Simulation summary

Compound, Symmetry, Functional, Total magnetic moment [μB/formula unit]
NaBi3, P4/mmm, r2SCAN+rVV10, 0.00
iron rhodium (FeRh), P4/nmm, r²SCAN, 4.3